formula & symmetry & functional & electrical resistivity at 300 K [μΩ·cm] \\
\hline
GeRh2 & Pnma, orthorhombic & r2SCAN & 60.0 \\
Cu2RhZr & I4/mmm, tetragonal & r2SCAN & 12.0 \\
Hf2Ru3Zr & P4/mmm, tetragonal & PBEsol & 6.1 \\
Ca2AuNi2 & Immm & PBEsol & 13.1 \\